{"compound": "CaZnSi2N4", "space_group": "I-4", "method": "DFT-LDA", "cell volume [Å³]": 174.3, "number of formula units Z": 2, "volume per atom [Å³]": 10.89}
{"compound": "Co3 Li4 Ni3 O12", "space_group": "#2", "method": "r²SCAN+U", "unit-cell volume (Z = 1) [Å³]": 197.8}
{"compound": "Ca3 Y1", "space_group": "#129", "method": "GGA-PBEsol", "unit cell volume [Å³]": 301.5, "number of formula units Z": 2}
{"compound": "Al3 Ga2 In1 N6", "space_group": "#156", "method": "SevenNet-0 (machine-learned potential)", "volume of the unit cell (12 atoms) [Å³]": 142.2}
{"compound": "ordered AlAs0.5Sb0.5", "space_group": "#31", "method": "DFT-LDA", "unit cell volume (8 atoms) [Å³]": 201.6}
{"compound": "C2 Cl4 N4", "space_group": "#2", "method": "rev-vdW-DF2", "unit cell volume (10 atoms) [Å³]": 188.9, "volume per atom [Å³]": 18.89}
{"compound": "Cd1 O3 Zn2", "space_group": "#5", "method": "GGA-PBE", "conventional cell volume (24 atoms) [Å³]": 329.4}
{"compound": "B3 BeSe", "method": "PET-OMAD-S+D3(BJ) (machine-learned potential)", "unit cell volume [Å³]": 130.8, "number of atoms in the cell": 8, "volume per atom [Å³]": 16.35}
{"compound": "Cd1 S3 Sn2", "space_group": "#139", "method": "r²SCAN+rVV10", "unit cell volume (Z = 2) [Å³]": 278.3, "volume per atom [Å³]": 23.19}
{"compound": "ordered Sn0.5Si0.5O2", "space_group": "#65", "method": "r2SCAN meta-GGA", "cell volume (12 atoms) [Å³]": 118.3}
{"compound": "Al6 Co5 Pt1", "space_group": "#65", "method": "PET-OMat-S (machine-learned potential)", "unit cell volume (Z = 2) [Å³]": 292.0}
{"compound": "Ni2 Pt1 Si1", "space_group": "#51", "method": "r2SCAN meta-GGA", "remark": "doubtful: the cell's symmetry or starting geometry may have kept it from a lower structure", "unit cell volume [Å³]": 95.46, "number of atoms in the cell": 8}